fcc Ca by PBE → unit cell volume 168.9 Å³, number of atoms in the cell 4
tetragonal Li2PbGeS4 in I-42m, no. 121 by optB86b-vdW → volume of the unit cell 332.0 Å³, number of atoms in the cell 16